Computed values

- BaTa4O6 (P4/mmm), zirconium replacing barium (Zr(Ba)), 1 in 4: r2SCAN meta-GGA a-axis lattice constant 4.188 Å, lattice parameter c 8.155 Å, average distance from the dopant site to its 12 nearest neighbors 2.775 Å, ΔV/V (per-atom volumes) -0.090 %
- Si2BP (I-42d): r2SCAN meta-GGA principal component of the electric field gradient at the silicon site -6.75 ×10²¹ V/m², η of the EFG at Si 0.60, principal component of the electric field gradient at the boron site 0.029 ×10²¹ V/m², η of the EFG at B 0.00, absolute value of the nuclear quadrupole coupling constant of boron 0.028 MHz, highest ν_NQR(B) 0.014 MHz
- Fe8N (I4/mmm), double counting: fixed, kelvin: 600: r2SCAN+DMFT at 600 K with a fixed double counting magnetic-ion share of the DMFT DOS at the gap edge where that share is smaller (0 if gapless or if a wide band sets the gap) 0.00 %
- CoInO3 (R3c), no spin: r2SCAN+U heat of formation -1.46 eV atom⁻¹
- P3121 AlAsO4(0001) on Cmcm Ca3VN3(010): r2SCAN+rVV10 shortest nearest-neighbor distance across the interface 1.86 Å
- Na4Bi3InTe8 (R-3m): r2SCAN+rVV10 mean Na Bader volume 10.3 Å3, mean Bi Bader volume 26.0 Å3, mean In Bader volume 20.1 Å3, mean Te Bader volume 45.9 Å3
- LaSb3O9 (Cmcm), nickel replacing antimony (Ni(Sb)), site 8f at 0 0.38 0.59: r2SCAN with HSE06 band edges (remark: further charges may be stable) ZPL (e⁻ capture at q = 0) 2.30 eV, relaxation energy for electron capture in charge state 0 0.92 eV, mean energy of the phonons coupled to electron capture by a center of charge 0 55 meV, lower limit of the Huang-Rhys parameter for electron capture at q = 0 16.8, classical barrier height E_b for radiationless electron capture at defect charge 0 0.51 eV, peak photon energy emitted if electron capture by the 0 charge state is radiative 1.38 eV
- HoCu3Mn4O12 (Im-3): HSE06 hybrid DFT (remark: 4f levels left out) calculated bandgap energy 0.00 eV
- Ba6InGaO10 (I-42m): MACE-MPA-0 (machine-learned potential) heat of formation -2.32 eV atom⁻¹
- LiBeAs (P63mc), (11-20) surface, 9.6 Å film: rev-vdW-DF2 (remark: doubtful: it includes the strain energy of another functional's geometry) specific surface energy 0.98 J/m^2
- Si13C (I-4m2), on the lattice of Ge13C: DFT (PBEsol) calculated bandgap energy 0.00 eV
- Hf3Mn2Si3 (Cmcm): r2SCAN meta-GGA magnetization M 0.00 μB per atom
- KLi4Ba3H11 (P212121): diffusion Monte Carlo on cohesion (with LDA's fixed nodes, against r2SCAN) DMC correction to E_coh 0.01 eV atom⁻¹
- AgGe4Te5 (I4/mmm): r2SCAN+rVV10 bare plasma frequency ω_pl 3.83 eV, Fermi velocity v_F (rms) 6.84 ×10⁵ m/s, resistivity–mean free path product (ρλ) 23.9 ×10⁻¹⁶ Ω m², lowest free-carrier plasma energy 3.74 eV, maximum Drude plasma frequency 4.02 eV, resistivity × MFP along the best axis 21.9 ×10⁻¹⁶ Ω m²
- Ca2Ni4InAs3 (P-4m2): r2SCAN meta-GGA L* 74, a* coordinate in CIELAB color space 3, CIE 1976 b* coordinate 18, CIELAB chroma 18
- Y6In2O (Fm-3m): r2SCAN+rVV10, from the optical spectrum intraband plasma energy ħω_p 2.34 eV
- FeRh9Pt2 (P4/mmm): r2SCAN meta-GGA volume magnetization μ_0M 0.29 T, spin polarisation at the Fermi level 0.0 %
- BiInO3 (R3c), mobile holes (h⁺): r2SCAN with spin–orbit coupling Seebeck coefficient at 900 K and a carrier concentration of 1e+18 cm⁻³ 862 μV K⁻¹, Seebeck coefficient at 900 K and a carrier concentration of 1e+19 cm⁻³ 664 μV K⁻¹, Seebeck coefficient at 900 K and a carrier concentration of 1e+20 cm⁻³ 465 μV K⁻¹, Seebeck coefficient at 900 K and a carrier concentration of 1e+21 cm⁻³ 266 μV K⁻¹
- BaSr2GaO4F (I4/mcm), (100) surface, ending in Sr over 2 O, from the bulk band edges: HSE06 hybrid DFT surface IP 2.49 eV
- GdSb2O4I (P4/mmm): r2SCAN meta-GGA absolute value of the nuclear quadrupole coupling constant of antimony 202 MHz, highest ν_NQR(Sb) 60.7 MHz, principal component of the electric field gradient at the oxygen site 8.09 ×10²¹ V/m², η of the EFG at O 0.80, absolute value of the nuclear quadrupole coupling constant of oxygen 5.01 MHz, highest ν_NQR(O) 1.37 MHz
- CaIrZnGa (Cmc21): r2SCAN meta-GGA C11 131 GPa, C12 33.3 GPa, C13 79.7 GPa, C22 80.8 GPa, C23 25.5 GPa, C33 91.3 GPa
- Au2AgZn (P4/mmm): SOGGA frequency of the lowest Γ-point optical mode (negative values denote imaginary frequencies) 68.76 cm⁻¹
- Li4Sr3Sn2N6 (C2/m): r2SCAN meta-GGA E above hull 4 meV per atom, E_coh per atom 3.69 eV atom⁻¹, ρ_calc 4.67 g/cm^3, formation energy with SOC -0.558 eV atom⁻¹
- MgAlBO4(010) (Pnma): r2SCAN meta-GGA specific surface energy 1.50 J/m^2
- Ba2PtPdGa6 (R-3m), neutral Pd vacancy, 40-atom cell, from the pure elements: r2SCAN+SOC (remark: doubtful: it includes the strain energy of another functional's geometry) E_form 1.81 eV
- RbGaPH (P3m1), cesium replacing rubidium (Cs(Rb)), 1 in 9: PET-OMat-S (machine-learned potential) substitutional energy 0.10 eV
- Rb3NpO4(OH)2·H2O (P21/c), (001) surface, ending in Rb over O: r2SCAN meta-GGA vertical relaxation of surface rubidium (negative towards the centre of the slab) -0.03 Å
- Na2SrBr4 (Imma): r2SCAN+rVV10 atomic volume 33.3 Å^3/atom
- α-Al2O3 (R-3c), Zn on Al's site next to Zr on Al's site: HSE06 hybrid DFT (remark: Zn_Al–Zr_Al(-3) has rearranged away from the named sites; some electrons of Zn_Al–Zr_Al(-3) may be the host's own) metastable transition level ε(3-/2-) measured from the VBM 7.78 eV, metastable transition level ε(3-/2-) measured down from the CBM 0.33 eV
- Mg5LaY2 (I4/mmm), neutral lanthanum-on-yttrium antisite defect (La(Y)), 40-atom cell: DFT-LDA electronic DOS in a window of about ±0.4 eV centered on the Fermi energy 0.837 states/eV per atom
- Sc2Mn2Co15 (R-3m): r2SCAN with spin–orbit coupling MAE density 0.82 MJ/m³, MAE 0.071 meV per magnetic atom, anisotropy field 1.3 T, κ (magnetic hardness) 0.65, theoretical limit of the magnetic energy product (BH)_max 481 kJ/m³, spin-only magnetisation 1.55 T
- CuAu4Ge (C2/m): r2SCAN meta-GGA imaginary dielectric function ε_2 (interband only) at 0.5 eV 37, imaginary dielectric function ε_2 (interband only) at 0.75 eV 45, imaginary dielectric function ε_2 (interband only) at 1 eV 37, imaginary dielectric function ε_2 (interband only) at 1.25 eV 42, imaginary dielectric function ε_2 (interband only) at 1.5 eV 30, imaginary dielectric function ε_2 (interband only) at 2 eV 19